Calculated properties

Within Tersoff (force field), Si5C (space group P3m1) (-1.6% biaxial strain in the (0001) plane) is found to have a lowest zone-centre optic mode frequency (negative when imaginary) of 122.4 cm⁻¹.

Nb3CuO8 (space group C2/c) was studied in GGA-PBEsol, where its lowest zone-centre optic mode frequency (negative when imaginary) equals 70.26 cm⁻¹.

Within MACE-MPA-0 (machine-learned potential), Ta2GeSi3 (space group Cm) is found to have a lowest zone-centre optic mode frequency (negative when imaginary) of 107.7 cm⁻¹.

CuZr2Ge (space group P4/mmm) was studied in GGA-PBEsol, where its lowest zone-centre optic mode frequency (negative when imaginary) equals 64.15 cm⁻¹.

Ga2FeTe4 (space group P-42m) (-1.2% uniaxial strain along [001]) was studied in r²SCAN (remark: not the ground state), where its lowest zone-centre optic mode frequency (negative when imaginary) equals 56.33 cm⁻¹.

SnCa4Te5 (space group I4/mmm) was studied in MACE-MPA-0 (machine-learned potential), where its lowest zone-centre optic mode frequency (negative when imaginary) equals 14.63 cm⁻¹.

Within MACE-MPA-0 (machine-learned potential), Sn3Mn4Sr4Ge (space group I4mm) (remark: not the ground state) is found to have a lowest zone-centre optic mode frequency (negative when imaginary) of 53.75 cm⁻¹.

Within SevenNet-0+D3(BJ) (machine-learned potential), Ga4TeSeS2 (space group P1) is found to have a lowest zone-centre optic mode frequency (negative when imaginary) of 37.13 cm⁻¹.

Within r²SCAN, Ir6SiGe (space group I-42m) is found to have a lowest zone-centre optic mode frequency (negative when imaginary) of 59.18 cm⁻¹.

Within GGA-PBEsol, Zn3Cd4S6Se (space group R3m) is found to have a lowest zone-centre optic mode frequency (negative when imaginary) of 24.50 cm⁻¹.

VZr2Ta2N5 (space group P-6m2) was studied in PET-OMat-S (machine-learned potential), where its lowest zone-centre optic mode frequency (negative when imaginary) equals 71.20 cm⁻¹.

ZnHg2Mg2S5 (space group R3m) was studied in r²SCAN, where its lowest zone-centre optic mode frequency (negative when imaginary) equals 19.92 cm⁻¹.

Ba2GeO4 (dibarium germanate) (space group I4/mmm) (-1% uniaxial strain along [001]) was studied in HSE, where its lowest zone-centre optic mode frequency (negative when imaginary) equals 103.4 cm⁻¹.

Within GGA-PBEsol, In2Ir (space group I4/mcm) is found to have a lowest zone-centre optic mode frequency (negative when imaginary) of 64.54 cm⁻¹, a phonon resistivity ρph perpendicular to c at T = 300 K of 15.20 micro-ohm cm, a phonon-induced electrical resistivity in the c direction at 300 K of 25.92 micro-ohm cm, an electron-phonon coupling constant λ of 0.632 and an electronic mean free path at T = 300 K of 6.638 nm.

Within PET-OMat-S (machine-learned potential), InGa4P5 (space group I-4m2) is found to have a lowest zone-centre optic mode frequency (negative when imaginary) of 61.70 cm⁻¹.

Within PET-MAD-S 1.6 (machine-learned potential), PtWZr6 (space group I4/mmm) (-2.4% uniaxial strain along [110]) is found to have a lowest zone-centre optic mode frequency (negative when imaginary) of 90.53 cm⁻¹.

Na4K3RbS4 (space group I4mm) (+5.4% shear strain between [100] and [001]) was studied in GGA-PBEsol, where its lowest zone-centre optic mode frequency (negative when imaginary) equals 68.27 cm⁻¹, its average ε∞ equals 3.623 and its long-wavelength refractive index n∞ averaged over polarisation directions equals 1.903.

SnCo2Sc (space group Fm-3m) (at 20 GPa) was studied in HISS (remark: doubtful), where its lowest zone-centre optic mode frequency (negative when imaginary) equals 200.4 cm⁻¹.

Within GGA-PBEsol, MnFr2I2Cl4 (space group I4/mmm) (-0.5% biaxial strain in the (001) plane) is found to have a lowest zone-centre optic mode frequency (negative when imaginary) of 32.68 cm⁻¹.

Within PET-OMAD-S (machine-learned potential), ZnHgCd2Te4 (space group Pmm2) is found to have a lowest zone-centre optic mode frequency (negative when imaginary) of 22.98 cm⁻¹.

Cd2SiGePAs3 (space group P1) was studied in r²SCAN, where its lowest zone-centre optic mode frequency (negative when imaginary) equals 52.41 cm⁻¹.

Within r²SCAN, CuSrBaO2Se (space group I4/mmm) (+1% biaxial strain in the (001) plane) is found to have a lowest zone-centre optic mode frequency (negative when imaginary) of 83.34 cm⁻¹.

GaCoMn2 (space group F-43m) (+0.8% biaxial strain in the (111) plane) was studied in GGA-PBEsol (remark: doubtful), where its lowest zone-centre optic mode frequency (negative when imaginary) equals 216.4 cm⁻¹.

Ga2Ru2YC (space group P4/mmm) was studied in PET-OMat-S (machine-learned potential), where its lowest zone-centre optic mode frequency (negative when imaginary) equals 82.18 cm⁻¹.